Simulation summary

r2SCAN+rVV10 gives amorphous Hf-La-O-N (cation ratio Hf:La = 70:30, N/(N+O) = 0.31) (remark: a learned potential made the glass) a density of 8.52 g/cm³.
r²SCAN gives Ti10Sn3Bi3 in P-62m a net moment of 0.17 μB/atom.
r²SCAN predicts that Ag6InO11N in Fmm2 has an electrons per atom (filled shells, N 2p) of 1.8, a band centre from the Fermi level (filled shells, N 2p) of -9.65 eV, an electrons per atom (filled shells, O 2p) of 4.8 and a band centre from the Fermi level (filled shells, O 2p) of -4.09 eV.
r2SCAN+U predicts that ZnMn3O7 in R-3 has a bulk over shear modulus of 2.24, a longitudinal sound speed of 6.16 km/s, a transverse sound speed of 3.26 km/s, a mean sound speed of 3.64 km/s, a Debye temperature of 493 K and a minimum lattice thermal conductivity of 1.5 W/(m K).
r²SCAN gives RbC2N3 in P21/c a mean Bader basin volume (Rb) of 27.3 Å³, a mean Bader basin volume (C) of 6.4 Å³ and a mean Bader basin volume (N) of 18.8 Å³.
HSE06 predicts that NaBa3Sc2InAs2O5 in I-4m2 has a calculated least direct gap of 1.69 eV.
r2SCAN+rVV10 with HSE06 band edges gives a Sb_Sn center in SnGa4Sb2Se in I-42m (optimal growth conditions for forming the defect) a formation energy with Fermi level in mid gap of 0.17 eV.
r²SCAN predicts that V3Sb in Pm-3n (on the lattice of V3Ge) has a lowest optical phonon at the zone centre (negative if imaginary) of 132.7 cm⁻¹.
r2SCAN+rVV10 predicts that KHgSbSe3 in P21/m has a field gradient Vzz (K) of 0.46 ×10²¹ V/m², a field gradient's asymmetry (K) of 0.02, a quadrupole coupling size (K) of 0.670 MHz, a highest NQR line (K) of 0.335 MHz, a field gradient Vzz (Sb) of -16.8 ×10²¹ V/m² and a field gradient's asymmetry (Sb) of 0.01.
Measurements on Re2O7 (P212121) find a formation enthalpy of -1240.1 kJ/mol (298 K). revPBE+D3 predicts that Re2O7 in P212121 (remark: D3 may have made this false) has an energy of formation of -1.46 eV/atom.
r²SCAN predicts that NbLaCa2O6 in R3 (600 K) has a median free path (heat carriers) of 22 nm, a median speed (heat carriers) of 3.1 km/s and a median lifetime (heat carriers) of 4.6 ps.
HSE06 predicts that Rh3Ni3Ru2Al8 in P4mm (remark: doubtful: it includes the strain energy of another functional's geometry) has an energy relative to the P4/mmm order with 50% unlike pairs of -7.144 meV/atom.